We ran MACE-MPA-0 (machine-learned potential) on cubic LuReNiAl [F-43m] and found that its volume of the unit cell (Z = 4) is 250.5 Å³. When trigonal Ba2NiPtS6 [P3m1] is calculated with GGA-PBEsol, the volume of the unit cell (Z = 1) is 216.4 Å³. When monoclinic ScTi2O5 [Cc] is calculated with r²SCAN+U, the volume of the unit cell (Z = 4) is 360.6 Å³. We ran PET-OMat-S (machine-learned potential) on trigonal In2AlP3 [P3m1] and found that its volume of the unit cell is 146.7 Å³ and its number of atoms in the cell is 6. When Ta5C4 [P-3m1] is calculated with GGA-PBE, the volume of the unit cell (9 atoms) is 109.3 Å³. When orthorhombic MgBeZnTe3 [Imm2] is calculated with r²SCAN, the volume of the unit cell is 337.7 Å³ and the number of formula units Z is 2. When orthorhombic Sc2Fe2RuAl [Cmcm] is calculated with r²SCAN, the volume of the unit cell is 379.2 Å³ and the number of formula units Z is 4. When cubic boron nitride is calculated with r²SCAN+D4, the volume of the unit cell (8 atoms) is 46.80 Å³. When orthorhombic Zr2ZnGa7 [Immm] is calculated with GGA-PBE, the volume of the unit cell is 357.6 Å³ and the number of formula units Z is 2. When tetragonal SnSi5 [I-4m2] is calculated with r²SCAN, the volume of the unit cell (12 atoms) is 267.6 Å³. We ran HSEsol on TlGe2Te3 [C2/m] and found that its volume of the unit cell is 777.1 Å³, its number of formula units Z is 4 and its volume per atom is 32.38 Å³. When AuIn2Sn2Sb [R-3m] is calculated with PET-OMat-S (machine-learned potential), the volume of the unit cell (hexagonal axes) is 480.2 Å³, the number of formula units Z is 3 and the volume per atom is 26.68 Å³. We ran PET-OMat-S (machine-learned potential) on Na2LiBi3ZrS8 [C2/m] and found that its volume of the unit cell (Z = 2) is 738.0 Å³ and its volume per atom is 24.60 Å³. We ran r²SCAN on hexagonal W2Mo5N7 [P-6m2] and found that its volume of the unit cell is 142.4 Å³ and its number of formula units Z is 1. We ran MACE-MPA-0 (machine-learned potential) on wurtzite CdO [P63mc] and found that its volume of the unit cell (4 atoms) is 68.14 Å³ and its volume per atom is 17.03 Å³. When MgZnO2 [Cm] is calculated with rigid-ion Morse (force field), the volume of the unit cell (24 atoms) is 284.3 Å³.